r²SCAN gives BiSbTe₂O₇ (C2/m) a volume of the conventional unit cell of 733.2 Å³ and a number of formula units Z of 4.

PBEsol gives ordered Zr₁.₅Ti₀.₅BiAs (P3m1) a volume of the conventional unit cell of 173.1 Å³ and a number of atoms in the cell of 8.

WC gives ScYO₃ (P2₁/m) a volume of the conventional unit cell of 123.6 Å³ and a number of atoms in the cell of 10.

PBEsol predicts that Zn₂Au₂Ba₃As₄ (P3̄m1) has a volume of the conventional unit cell of 279.2 Å³, a number of formula units Z of 1 and a volume per atom of 25.39 Å³.

r²SCAN predicts that WHfBaKO₅N (Imm2) has a volume of the conventional unit cell of 274.6 Å³ and a number of formula units Z of 2.

r²SCAN gives C15 Laves phase Rh₂Ba a volume of the conventional unit cell of 485.3 Å³, a number of atoms in the cell of 24 and a volume per atom of 20.22 Å³.

r2SCAN+D3(BJ) gives chalcopyrite MgGeAs₂ a volume of the conventional unit cell of 388.1 Å³, a number of atoms in the cell of 16 and a volume per atom of 24.26 Å³.

r²SCAN gives Sn₃PtBa (Fmm2) a volume of the conventional unit cell of 543.2 Å³ and a number of formula units Z of 4.